With HSE, we obtain for trigonal SrMgZnP2 [P3m1] (remark: with a line 82% as strong at 337 cm⁻¹) a strongest IR-active phonon frequency from the HSE06 hybrid functional of 228 1/cm. Calculations on orthorhombic NbW2MoB4 [Amm2] with r²SCAN yield a real part of the dielectric function at 633 nm of -4.5 and an Im(ε) at 633 nm of 17.